First-principles data

Compound & Symmetry & System & Method & Static dielectric constant \\
\hline
Mg$_2$ZnC$_3$N$_6$ & C2/m, #12 & under an applied pressure of 8 GPa & r²SCAN & 9 \\